Co8Hf3Ni (No. 160) by r²SCAN → volume of the unit cell (hexagonal axes, Z = 3) 469.8 Å³
PSbZr2 (No. 194) by SevenNet-l3i5 (machine-learned potential) → cell volume V 171.4 Å³, number of formula units Z 2, volume per atom 21.43 Å³
wurtzite InP (P63mc) by PBEsol → unit-cell volume (Z = 2) 101.0 Å³
NaTa2BS2 (R3m) by r²SCAN → unit cell volume (hexagonal axes) 284.6 Å³, number of formula units Z 3